DFT results

With DFT (PBEsol), we obtain for HfSnS4 [P-4m2] a unit cell volume (24 atoms) of 543.0 Å³.

Calculations on SrLa2TiO6 [R32] with SevenNet-l3i5 (machine-learned potential) yield a unit cell volume (hexagonal axes) of 528.6 Å³, a number of formula units Z of 3 and a volume per atom of 17.62 Å³.

With DFT (r2SCAN), we obtain for Ca8Cu2In [C2/m] a unit cell volume (22 atoms) of 702.2 Å³ and a volume per atom of 31.92 Å³.

Calculations on Ca4AuGa [P4/mmm] with DFT (PBEsol) yield a unit cell volume of 172.6 Å³, a number of formula units Z of 1 and a volume per atom of 28.76 Å³.

With DFT (r2SCAN), we obtain for Pd3Mg [I4/mmm] a unit cell volume (Z = 2) of 122.1 Å³ and a volume per atom of 15.26 Å³.

With DFT (PBEsol), we obtain for NbWMo2 [Fm-3m] a unit cell volume (Z = 4) of 253.6 Å³.

Calculations on Cs2MgSn3Se8 [P212121] with PBE+D3 yield a unit cell volume (56 atoms) of 1842 Å³.

Calculations on rock-salt tantalum monocarbide with CHGNet 0.3.0 (machine-learned potential) yield a unit cell volume (Z = 4) of 90.20 Å³.

With hybrid DFT (HSE06), we obtain for TaRhNi [P63/mmc] a unit cell volume (Z = 2) of 82.21 Å³ and a volume per atom of 13.70 Å³.

Calculations on NbAl5 [Amm2] with DFT (PBEsol) yield a unit cell volume of 193.9 Å³, a number of formula units Z of 2 and a volume per atom of 16.16 Å³.

With SevenNet-l3i5 (machine-learned potential), we obtain for ordered Sn0.25Si0.75O2 [C2/m] a unit cell volume (24 atoms) of 216.3 Å³.

With DFT (r2SCAN), we obtain for Al2B2P3As [P3m1] a unit cell volume (Z = 1) of 131.8 Å³ and a volume per atom of 16.47 Å³.

With DFT (r2SCAN), we obtain for Zr3Co3Al [Cmcm] a unit cell volume (28 atoms) of 446.9 Å³.

With DFT (r2SCAN), we obtain for Mg3ZnTi2Si2O12 [P1] a unit cell volume (20 atoms) of 218.0 Å³.

Calculations on Ta2GeC [P63/mmc] with PET-OMat-S (machine-learned potential) yield a unit cell volume of 114.2 Å³ and a number of formula units Z of 2.

With DFT (r2SCAN), we obtain for bismuth tetroxide (BiO2) [C2/c] a unit cell volume of 343.2 Å³, a number of atoms in the cell of 24 and a volume per atom of 14.30 Å³.